DFT results

Ca3AuZn3 (C2/m) was studied in r2SCAN, where its heat of formation equals -0.42 eV atom⁻¹.
alpha-hexacelsian (barium aluminosilicate) was studied in r2SCAN, where its mean Bader atomic volume of barium equals 25.6 Å^3, its mean Bader atomic volume of aluminum equals 3.5 Å^3, its mean Bader atomic volume of silicon equals 2.8 Å^3 and its mean Bader atomic volume of oxygen equals 18.0 Å^3.
Within HSE06, Ta substituting for Zn in ilmenite-type ZnSiO3 (R-3) (1 in 8) is found to have a calculated largest gap near EF of 4.089 eV, a calculated energy separation between the highest filled and lowest empty states of 1.079 eV, a M_tot per cell of 3 Bohr magnetons and a maximum spin magnetic moment on a single atom of 1.292 Bohr magnetons.
Within r2SCAN+rVV10, RbYZnBr6 (P312, #149) is found to have a m*_DOS (electrons) of 0.71 m_e, a conduction-band effective DOS at room temperature of 1.5e+19 per cm³, an energy separation to the next conduction band of 1.18 eV, a valence-band hole effective mass of 4.9 m_e, a hole DOS effective mass of 7.9 m_e and a valence band effective density of states Nv at room temperature of 5.6e+20 per cm³.
AuScS2 (C2/m, #12) was studied in r2SCAN, where its mh* (8° from a*) equals 0.29 m_e, its b-axis hole effective mass equals 1.2 m_e and its hole effective mass at 8 degrees from the crystallographic c direction equals 3.5 m_e.
Within r2SCAN, Zr3AuN (Cmcm, #63) is found to have an ε2^inter(0.5 eV) of 36, an ε2^inter(0.75 eV) of 34, an ε2^inter(1 eV) of 28, an ε2^inter(1.25 eV) of 27, an ε2^inter(1.5 eV) of 24 and an ε2^inter(2 eV) of 22.
CaOs2O6 (P-31m, #162) was studied in r2SCAN, where its absolute value of the nuclear quadrupole coupling constant of oxygen equals 2.80 MHz and its frequency of the uppermost O NQR line equals 0.750 MHz.
Within BEEF-vdW, W3VS8 (P-6m2) is found to have a DOS near EF (about ±0.4 eV) of 0.144 states/eV per atom, a spin polarization P close to the Fermi level of -33.71 % and a maximum spin magnetic moment on a single atom of 0.817 Bohr magnetons.
Within r2SCAN, Ti5ZnGa2 (I4/mmm, #139) is found to have a heat of formation of -0.32 eV atom⁻¹.
CaNi2Ga2B (P4/mmm, #123) was studied in r2SCAN, where its mean imaginary part of the interband dielectric function from 800 to 2500 nm equals 23.
Within HSE06, Rb2SnTe5 (I4/mcm, #140) is found to have a calculated minimum direct energy gap of 1.09 eV.
Within HSE06+SOC, conduction electrons in AgRhGeS4 (Imma, #74) is found to have a highest power factor normalised by the relaxation time at room temperature of 12 ×10¹⁰ W/(m K² s), a highest power factor normalised by the relaxation time at 600 K of 39 ×10¹⁰ W/(m K² s) and a highest power factor normalised by the relaxation time at 900 K of 64 ×10¹⁰ W/(m K² s).
Within r2SCAN, Hf4Mo2C3As3 (C2/c, #15) is found to have an EF-referenced center of mass of the occupied As 4s partial DOS of -11.68 eV, an As 4p electron count per atom (filled states) of 3.7 and an EF-referenced center of mass of the occupied As 4p partial DOS of -3.69 eV.
Sb(i) in Sr2MgSb2 (Cmc21, #36) was studied in HSE06, where its (0/-) charge transition level above the VBM equals 0.61 eV and its (0/-) charge transition level below the CBM equals 0.75 eV.
Within r2SCAN+SOC, hole carriers in RbCu2Br3 (Cmcm, #63) (remark: The holes are so heavy that they may hop rather than move in bands, which the calculation assumes) is found to have a highest power factor normalised by the relaxation time at room temperature of 5.5 ×10¹⁰ W/(m K² s), a highest power factor normalised by the relaxation time at 600 K of 6.6 ×10¹⁰ W/(m K² s) and a highest power factor normalised by the relaxation time at 900 K of 7.5 ×10¹⁰ W/(m K² s).
Sc3CuAu2Zn3 (P-62m, #189) was studied in r2SCAN, where its mean Bader atomic volume of scandium equals 11.2 Å^3, its mean Bader atomic volume of copper equals 17.0 Å^3, its mean Bader atomic volume of gold equals 27.4 Å^3 and its mean Bader atomic volume of zinc equals 17.1 Å^3.